Calculated properties

SrPbHgO2ICl [Cm]; PBEsol; me* 1.07 m0
trigonal La2CCl2 [P-3m1]; HISS; me* 0.53 m0
CsSnFBr2 [P21/m]; WC; me* 0.48 m0
KGaW2O8 [P-3m1]; r2SCAN; me* 3.40 m0